We ran the study of a defect in DD-RSH-CAM (with r²SCAN+rVV10's lattice and size correction) on interstitial H in SnBrCl (Pnma) and found that its EA − E_VBM of the defect (DD-RSH-CAM) is 2.24 eV, its DD-RSH-CAM depth of the defect's deepest level from the nearer band edge is 1.68 eV, its interstitial H donor level below the CBM (DD-RSH-CAM) is 1.68 eV and its DD-RSH-CAM formation energy of H_i⁺ at the VBM referenced to H2 gas is -0.43 eV.